Computed values

Formula & Space group & System & Theory & Result \\
\hline
MnAlSiO5 & Pnnm & - & hybrid DFT (HSE06) & size of the largest magnetic moment inside any manganese atomic sphere 3.26 μB \\
Zr2IrSi2 & Immm & - & DFT (r2SCAN) & 4d-projected local density of states at the Fermi level per eV per zirconium atom 0.84; 5d-projected local density of states at the Fermi level per eV per iridium atom 0.61; 3p-projected local density of states at the Fermi level per eV per silicon atom 0.11 \\
ordered BaTe0.5Se2.5 & Cm & n-type carriers & HSE06 + SOC & max. power factor/τ (Seebeck magnitude ≥ 100 μV/K, T = 300 K) 4.6 ×10¹⁰ W/(m K² s); max. power factor/τ (Seebeck magnitude ≥ 100 μV/K, T = 600 K) 54 ×10¹⁰ W/(m K² s) \\
HgCd3Te4 & P-4m2 & (100) surface, ending in HgCdTe2 over Cd2Te2, from the bulk band edges & hybrid DFT (HSE06) & surface electron affinity 4.52 eV \\